Formula, Symmetry, Case, Method, Remark, Result
BaSrMgSi₂O₇, P2₁, "Si vacancy defect, Wyckoff site 2a, x = 0.44, y = 0.47, z = 0.6", HSE06, -, trap level E_t − E_v (+2/+1) 1.03 eV; trap depth E_c − E_t (+2/+1) 5.27 eV; trap level E_t − E_v (+1/0) 2.00 eV; trap depth E_c − E_t (+1/0) 4.30 eV; trap level E_t − E_v (0/−1) 2.94 eV; trap depth E_c − E_t (0/−1) 3.36 eV
CeNbO4, C2/c, at 300 K, r2SCAN+U, -, median phonon MFP for thermal transport 9.7 nm; median group velocity of heat-carrying phonons 2.8 km s⁻¹; τ_median of heat-conducting phonons 3.5 ps
Y₂HfAs₃, I4/mmm, -, r2SCAN, -, EFG V_zz (Y) 2.18 ×10²¹ V/m²; electric field gradient asymmetry η at the yttrium nucleus 0.00; EFG V_zz (Hf) -16.1 ×10²¹ V/m²; electric field gradient asymmetry η at the hafnium nucleus 0.00; magnitude of the Hf quadrupole coupling constant 1312 MHz; highest ν_NQR(Hf) 281 MHz
CsTmZnTe₃, Cmcm, antisite Tm on the Cs sublattice, r2SCAN+rVV10 with HSE06 band edges, further charges may be stable, number of unpaired electrons outside 4f shells in charge state +2 0.00; number of unpaired electrons outside 4f shells in charge state +1 1